Calculated properties

CuMgInTe3 (space group Cm), lithium-on-magnesium substitution, in the growth regime where the defect forms most readily by r²SCAN+rVV10 with HSE06 band edges => formation energy E_f of the defect with charge +1 for a Fermi level at the top of the valence band 1.36 eV, formation energy E_f of the defect with charge 0 for a Fermi level at the top of the valence band 0.41 eV, formation energy E_f of the defect with charge -1 for a Fermi level at the top of the valence band 0.63 eV
Ba2ScRuO6 (space group Fm-3m), T = 600 K by r2SCAN meta-GGA => frequency at which the normalised accumulated lattice thermal conductivity for 100 nm crystallites reaches 50% 91 cm-1, frequency at which the normalised accumulated lattice thermal conductivity for 100 nm crystallites reaches 90% 304 cm-1
Cu2ScGaO4 (space group P-3m1), holes by HSE06 + spin-orbit coupling => thermopower at 900 K for a doping level of 1e+18 cm⁻³ 874 uV/K, thermopower at 900 K for a doping level of 1e+19 cm⁻³ 676 uV/K, thermopower at 900 K for a doping level of 1e+20 cm⁻³ 477 uV/K, thermopower at 900 K for a doping level of 1e+21 cm⁻³ 277 uV/K
PrPd2Sn4 (space group Pnma) by r²SCAN+rVV10 => modulus of elasticity in shear 24 GPa, modulus of elasticity 65 GPa
C16H12BrNO2 (space group P-1) by r²SCAN+rVV10 => average C Bader charge 0.18 e, average H Bader charge 0.06 e, average O Bader charge -1.19 e, average N Bader charge -1.29 e, average Br Bader charge 0.03 e
Cs3Bi(AsO4)2 (space group P-3m1) by r2SCAN meta-GGA => volume per atom 19.7 Å3/atom
La3Pt2Si4 (space group C2/m), neutral Si interstitial, 27-atom cell, from the pure elements by r2SCAN meta-GGA => defect formation energy 1.73 eV
V2Mn4GeSi (space group I4mm) by DFT (PBEsol) => heat of formation -0.39 eV atom⁻¹